BiLu2O6P (R3m) by DFT (PBEsol) (remark: doubtful: two programs disagree under PBEsol) -> cell volume (hexagonal axes) 491.5 Å³, number of atoms in the cell 30
AsB2Bi (R3m) by DFT-LDA -> conventional cell volume (hexagonal axes, 24 atoms) 393.5 Å³
Co3MoRu4 (Cmm2) by r2SCAN meta-GGA -> unit cell volume (16 atoms) 204.5 Å³, volume per atom 12.78 Å³
CaPt2GaPb (P4/nmm) by PET-MAD-S 1.6 (machine-learned potential) -> cell volume V (Z = 2) 213.1 Å³